| crystal | symmetry | system | theory | remark | result |
|---|---|---|---|---|---|
| ordered RuBr1.5Cl1.5 | Pm, #6 | - | r2SCAN+rVV10 | - | calculated band gap 0.00 eV |
| Fe2Si | P-3m1, #164 | +2.25% shear, axes [0001] and [11-20] | PBEsol | - | mean distance to the nearest neighbour 2.349 Å; shortest distance from Si to its first shell of neighbours 2.332 Å; longest distance from Si to its first shell of neighbours 2.419 Å |
| Li3Pb | Fm-3m | - | r2SCAN | - | superconducting gap 0.099 meV; London penetration depth 41 nm; coherence length 1300 nm; Sommerfeld coefficient with phonon enhancement 4.4 mJ/(K² mol of formula units); states of both spins at Fermi level 0.31 per eV per atom; plasma energy 5.9 eV |
| La6Ag2N | P21/c, #14 | - | r2SCAN | - | mean Bader charge (La) 0.93 e; mean Bader charge (Ag) -1.76 e; mean Bader charge (N) -1.82 e |
| K2MnBr6 | P21/c, #14 | - | r2SCAN+U+rVV10 | - | energy above hull 45 meV/atom; density 3.87 g/cm³ |
| BaSrAu3Al4As | P-4m2 | 2 + 2 superlattice | PET-OMat-S (machine-learned potential) | - | formation energy -0.61 eV per atom |
| Li7IrO6 | R3, #146 | - | r2SCAN | - | Curie Weiss temperature -22 K |
| Tl2PuO2Cl4 | C2/m, #12 | - | r2SCAN+U | - | energy above hull 106 meV/atom; density 5.85 g/cm³ |
| ScMgSn | Pnma, #62 | - | r2SCAN | - | net magnetic moment 0.15 μB per atom |
| cubic TiRe(110) deposited on cubic Co2MnSi(110) | - | - | r2SCAN+rVV10 | - | work of separation 5.11 J/m²; shortest distance across 2.40 Å; contact potential 0.00 eV |
| NaAg2GaCl6 | R3, #146 | - | PET-OMat-S (machine-learned potential) | - | shear modulus (Hill average) 7.74 GPa; Young's modulus (Hill average) 21.28 GPa; elastic constant C11 44.94 GPa; elastic constant C12 28.73 GPa; elastic constant C13 18.13 GPa; elastic constant C33 38.46 GPa |
| Co2RhSi | Cmcm, #63 | - | r2SCAN | - | formation energy -0.29 eV per atom |
| Ba3SrRu2O9 | C2/c, #15 | - | r2SCAN | - | energy above hull 0.0 meV/atom; cohesive energy 5.39 eV/atom; density 6.02 g/cm³ |
| BAl2N2As | P3m1, #156 | - | PBEsol | - | elastic Debye temperature 759.2 K |
| SnGe4Si | P3m1, #156 | - | optB88-vdW | doubtful: it includes the strain energy of another functional's geometry | formation energy 0.08 eV per atom |
| ZnN6 | P21/c, #14 | -1% (001) biaxial strain | r2SCAN+D3(BJ) | without LO-TO splitting | highest zone-center phonon frequency 2289 cm⁻¹ |
| Mg3IrPd2Sn3 | P-62m | - | r2SCAN | - | volume 18.4 Å³ per atom |
| cubic Nb3Pt(100) deposited on tetragonal Mg2NF(101) | - | - | r2SCAN+rVV10 | - | shortest distance across 1.99 Å; interface dipole 2.44 eV |
| Hg2AsF3 | P-1 | - | r2SCAN+rVV10 | - | field gradient Vzz (As) -26.0 ×10²¹ V/m²; field gradient's asymmetry (As) 0.04; quadrupole coupling size (As) 195 MHz; highest NQR line (As) 97.8 MHz |
| C12H16N4Na | C2/c | - | r2SCAN+rVV10 shifted to the HSE06 gap | - | direct absorption at 589 nm 3.7 per μm |
| DyMoB4(010) surface | Pbam, #55 | terminated by B over B and Dy, from the bulk band edges | HSE06 | 4f levels left out | surface ionization energy 4.60 eV |
| InGaAl3Sb5 | Imm2, #44 | - | TM | - | hole mass (harmonic mean over directions) 0.143 m_e |
| C7H9N3O | P21/c, #14 | - | r2SCAN+rVV10 | - | mean electron effective mass 2.50 electron masses |
| Ag2Ru5 | I4/mmm, #139 | - | PET-MAD-S 1.6 (machine-learned potential) | - | volume 14.6 Å³ per atom |
| CuTi3V2(PO4)6 | P1, #1 | - | r2SCAN+U | - | electron mass (at 10° from [11−1]) 15 m_e |
| LaPd5Au2 | I4/mmm, #139 | - | r2SCAN | - | colour CIELAB (L*) 80; colour CIELAB (a*) 1; colour CIELAB (b*) 5; colour CIELAB (C*) 5 |
| MgZnHfO4 | Imma, #74 | - | r2SCAN | - | rms displacement at 298 K (Hf, a) 0.074 Å; rms displacement at 298 K (Hf, b) 0.053 Å; rms displacement at 298 K (Hf, c) 0.062 Å; rms displacement at 298 K (O, a) 0.072 Å; rms displacement at 298 K (O, b) 0.069 Å; rms displacement at 298 K (O, c) 0.071 Å |
| ZnGa2Se4 | P-42m, #111 | antisite Se on the Zn sublattice (SeZn) | r2SCAN with HSE06 band edges | - | zero phonon line (electron capture at charge +1) 1.44 eV; relaxation energy (electron capture at charge +1) 0.41 eV; mean phonon energy (electron capture at charge +1) 23 meV; classical barrier to nonradiative capture (electron capture at charge +1) 0.65 eV; emission peak if radiative (electron capture at charge +1) 1.03 eV; emission width at 300 K (electron capture at charge +1) 0.35 eV |
| CuGaHfSe3 | Cmcm, #63 | - | r2SCAN | - | calculated least direct gap 0.80 eV; calculated band gap with spin-orbit coupling 0.76 eV |
| Sr2GeSe4 | Ama2, #40 | F incorporated on the Se sublattice (FSe), 4b site (0.25, 0.08, 0.81), under growth conditions most favorable to the defect | r2SCAN+rVV10 with HSE06 band edges | further charges may be stable | formation energy with Fermi level in mid gap 1.12 eV |
| zircon-type GdVO4 | - | - | HSE06 | - | lowest optical phonon at the zone centre (negative if imaginary) 101.7 cm⁻¹ |
| Cs2CdNiF6 | Fm-3m, #225 | - | HSE06 | - | sizes of the largest moments within atomic spheres (Ni) 1.77 μB |